Computed values

When K2AlH5 (P4/mmm) is calculated with DFT (LDA), the heat of formation is -0.36 eV atom⁻¹.
We ran DFT (LDA) on Mg3PBr3 (Pm-3m) and found that its heat of formation is -1.46 eV atom⁻¹.
We ran vdW-DF3-opt1 on CdMg3Zn4Se8 (P3m1) (remark: doubtful: it includes the strain energy of another functional's geometry) and found that its heat of formation is -0.91 eV atom⁻¹.
When K3YU2S6 (C2/m) is calculated with r2SCAN+rVV10, the heat of formation is -1.91 eV atom⁻¹.
We ran DFT (r2SCAN) on Hf3Rh2Pd2 (C2/m) and found that its heat of formation is -0.80 eV atom⁻¹.
When TlAgZn2As2S6 (I-42m) is calculated with DFT (r2SCAN), the heat of formation is -0.45 eV atom⁻¹.
When GaAl2SbP2 (Cm) is calculated with DFT (LDA) (remark: doubtful: it includes the strain energy of another functional's geometry), the heat of formation is -0.36 eV atom⁻¹.
When Ti2TaSi2 (P4/mbm) is calculated with DFT (LDA), the heat of formation is -0.82 eV atom⁻¹.
When Hf3TaN2 (Cmcm) is calculated with DFT (r2SCAN), the heat of formation is -1.26 eV atom⁻¹.
We ran DFT (PBEsol) on MgLaPt2Al2 (P-3m1) and found that its heat of formation is -0.92 eV atom⁻¹.
We ran r2SCAN+rVV10 on YScSbSe (R3m) and found that its heat of formation is -1.53 eV atom⁻¹.
When CaPtGe2Si (I4mm) is calculated with DFT (r2SCAN), the heat of formation is -0.61 eV atom⁻¹.
We ran r2SCAN+rVV10 on TiCoZnSb2 (Aem2) and found that its heat of formation is -0.37 eV atom⁻¹.
When Sc2ZrN (Immm) is calculated with BEEF-vdW, the heat of formation is -0.87 eV atom⁻¹.
We ran DFT (r2SCAN) on LaRu2AlC (Cmcm) and found that its heat of formation is -0.43 eV atom⁻¹.
We ran r2SCAN+SOC on Sr2SnSiGe (Pm) and found that its heat of formation is -0.58 eV atom⁻¹.